First-principles data

| crystal | space group | system | method | result |
|---|---|---|---|---|
| LiAlW$_{2}$O$_{8}$ | P$\bar{3}$m1, No. 164 | - | PBEsol | real refractive index (193 nm) 2.256; extinction coefficient at 193 nm 0.836; static refractive index n(0) averaged over directions 1.850; birefringence Δn (n$_{e}$ − n$_{o}$) -0.078 |
| Al$_{4}$GaN$_{4}$As | I$\bar{4}$m2, No. 119 | -1.5% uniaxial strain along [001] | r²SCAN | real refractive index (193 nm) 2.647; extinction coefficient at 193 nm 1.769 |